DFT results

[PBEsol] In2GeTe6 (space group C2/c): shortest distance between two atoms = 2.593 Å
[r²SCAN] arsenopyrite-type FeAsTe: shortest distance between two atoms = 2.320 Å
[r²SCAN] Sn6Au2NiPd (space group P2_1/c): shortest distance between two atoms = 2.551 Å
[r²SCAN] Zr2Y2N3 (space group C2/m): shortest distance between two atoms = 2.237 Å